AlBe2SbTe2 [No. 9] by G0W0 with spin-orbit coupling => calculated VBM–CBM gap 2.33 eV
B2BeC2 [No. 164] by GW (G₀W₀@r2SCAN) => calculated VBM–CBM gap 2.26 eV
WRuCoPd [Pmmm] by PBEsol => calculated VBM–CBM gap 0.00 eV
Bi2Li2Th [No. 164] by LDA+SOC => calculated VBM–CBM gap 0.00 eV
PbPtSr [No. 198] by HSE06 => calculated VBM–CBM gap 0.00 eV
F6GaSrTl [No. 149] by HSE06 => calculated VBM–CBM gap 6.19 eV
B7NP6 [I-4m2] by HSE06 => calculated VBM–CBM gap 1.28 eV
I6In2NdRb [No. 146] by HSE06 (remark: 4f levels left out) => calculated VBM–CBM gap 2.87 eV
B2InO6Sr [No. 148] by r²SCAN => calculated VBM–CBM gap 0.00 eV
MgHg2Zn5Te8 [P3m1] by HSE06 => calculated VBM–CBM gap 1.16 eV
Ga3LaRu [No. 221] by r²SCAN => calculated VBM–CBM gap 0.00 eV
Cr6Ir5Rh [No. 71] by r²SCAN => calculated VBM–CBM gap 0.00 eV
GeO4W [No. 15] by HSE06 => calculated VBM–CBM gap 2.60 eV
Cd2HgSTe4Zn2 [No. 1] by HSE06 => calculated VBM–CBM gap 1.38 eV
Ag3Y2 [No. 139] by r²SCAN => calculated VBM–CBM gap 0.00 eV
Cr2MoSe4Te2 [No. 156], at p = 3 GPa by r2SCAN+rVV10 (remark: not the ground state; doubtful) => calculated VBM–CBM gap 0.00 eV
C4H10Cl2N10Zn [No. 15], at p = 16 GPa by r²SCAN => calculated VBM–CBM gap 4.47 eV
Co6V7 [No. 166], (10-11) surface plane, thickness t = 8.0 Å by HSE06 => calculated VBM–CBM gap 0.00 eV
B6MgTi2 [No. 12] by r²SCAN => calculated VBM–CBM gap 0.00 eV
AgMg4Zr [No. 123] by r2SCAN+rVV10 => calculated VBM–CBM gap 0.00 eV
BiGaO8Ta2 [No. 8] by r²SCAN => calculated VBM–CBM gap 3.08 eV
CaW2O6 [Pnma] by HSE06 => calculated VBM–CBM gap 0.00 eV
NbNiSe3 [P21/m] by HSE06 => calculated VBM–CBM gap 0.00 eV
Mo3N2 [No. 166] by HSE06 => calculated VBM–CBM gap 0.00 eV